{"compound": "orthorhombic intermetallic Ni6RhCu", "space_group": "Fmmm, no. 69", "method": "r2SCAN", "bare plasma frequency ω_pl [eV]": 5.23, "root-mean-square Fermi velocity [×10⁵ m/s]": 3.30, "ρ·λ [×10⁻¹⁶ Ω m²]": 8.14, "smallest principal plasma frequency [eV]": 5.17, "maximum plasma energy ħω_p [eV]": 5.33, "product of resistivity and electron mean free path along the most favourable axis [×10⁻¹⁶ Ω m²]": 6.97}
{"compound": "Hf4ZnC2S", "space_group": "P-6m2", "method": "r2SCAN", "volume per atom [Å³ per atom]": 15.6}
{"compound": "orthorhombic ordered Hf1.5Zr0.5B3", "space_group": "Amm2, no. 38", "method": "r2SCAN", "volumetric mass density [g/cm3]": 10.25, "formation energy ΔE_cp relative to the most competing phases [meV/atom]": 14, "atomization energy per atom [eV/atom]": 7.16, "density of states at the Fermi energy [per eV per atom]": 0.23}
{"compound": "amorphous TiO2-doped Ta2O5 (13.1 mol% TiO2)", "method": "r2SCAN+rVV10", "remark": "a learned potential made the glass", "electronic dielectric constant ε_el": 4.38, "zero-frequency dielectric constant": 21.2}
{"compound": "monoclinic rubidium copper cobalt fluoride Rb3Cu2CoF9", "space_group": "Cm, no. 8", "method": "r2SCAN+U", "magnetization M [μB/atom]": 0.07}
{"compound": "monoclinic zinc beryllium selenide ZnBe2Se3", "space_group": "Cc, no. 9", "system": "point defect Zn_{Se}, on the 4a site, fractional coordinates 0.1, 0.42, 0.37", "method": "r2SCAN with HSE06 band edges", "remark": "further charges may be stable", "zero-phonon line for hole capture in charge state 0 [eV]": 1.90, "relaxation energy for hole capture in charge state 0 [eV]": 0.86, "mean phonon energy ħω for hole capture at q = 0 [meV]": 31, "classical activation energy for non-radiative capture of a hole by the defect with charge 0 [eV]": 0.31, "emission maximum assuming radiative hole capture by a center of charge 0 [eV]": 1.04, "free-to-bound emission linewidth at 300 K (hole capture in charge state 0) [eV]": 0.52}
{"compound": "orthorhombic intermetallic HfTi2Mn", "space_group": "Immm, no. 71", "method": "r2SCAN", "resistivity × MFP, worst axis [×10⁻¹⁶ Ω m²]": 16.8}
{"compound": "LaMg8Ir4", "space_group": "I4/mmm", "method": "r2SCAN", "C11 [GPa]": 179, "C12 [GPa]": 39.1, "C13 [GPa]": 63.3, "C33 [GPa]": 180, "C44 [GPa]": 26.9, "C66 [GPa]": 20.8}
{"compound": "orthorhombic calcium zirconium nitride CaZr4N6", "space_group": "Cmcm, no. 63", "method": "r2SCAN + spin-orbit coupling", "r2SCAN gap with SOC [eV]": 1.02}
{"compound": "SnZrCl6", "space_group": "R-3", "method": "GLLB-SC", "orientationally averaged effective hole mass (harmonic average) [m_e]": 1.184}
{"compound": "K2NiF4-type Ca2SiO4", "method": "HSEsol", "calculated min. direct gap [eV]": 6.856}
{"compound": "orthorhombic intermetallic Sr3Rh", "space_group": "Cmcm, no. 63", "method": "r2SCAN+rVV10", "C44 [GPa]": 8.9, "C55 [GPa]": 14.3, "C66 [GPa]": 14.2}
{"compound": "RbLiGeF6", "space_group": "P312", "system": "+3% biaxial strain in the (11-20) plane, other dimensions held", "method": "HSE06+BSE", "binding energy of the lowest Q = 0 exciton [eV]": 3.251, "energy of the first bright exciton [eV]": 6.129, "absorption edge at α = 10 μm⁻¹ [eV]": 5.955, "reflectance R at λ = 589 nm [%]": 3.109, "RI at 589 nm": 1.428}
{"compound": "orthorhombic scandium nickel silicide ScNiSi", "space_group": "Pnma, no. 62", "method": "r2SCAN", "bulk resistivity at room temperature [μΩ·cm]": 37.0}
{"compound": "tetragonal rubidium magnesium antimonide RbMgSb", "space_group": "P4/nmm, no. 129", "method": "LDA", "calculated min. direct gap [eV]": 1.098}
{"compound": "orthorhombic SiSSe", "space_group": "Ima2, no. 46", "method": "HSE06+D3", "lowest Γ-point phonon frequency excluding acoustic modes (imaginary reported as negative) [cm-1]": 51.42}